Computed values

MgAuGe (space group F$\bar{4}$3m) / r²SCAN / CIELAB lightness L* 68 / a* coordinate in CIELAB color space 29 / yellowness (b*) 12 / CIELAB chroma 32
C26H36Cd2N2S6 (space group P-1), (-111) surface, ending in H (out of HS) over H, C (out of CH), half a plane of H, H (out of CH), H2S, C, S (out of HS) and CdNH2, from the bulk band edges / HSE / surface electron affinity 1.59 eV
AgBi5Se8 (space group F-43m) / r²SCAN / r2SCAN band gap without spin-orbit coupling 1.37 eV
Ni$_3$Cu$_2$Zn$_3$ (space group Immm) / vdW-DF3-opt1 / density of states within about 0.2 eV of the Fermi energy 0.389 states/eV per atom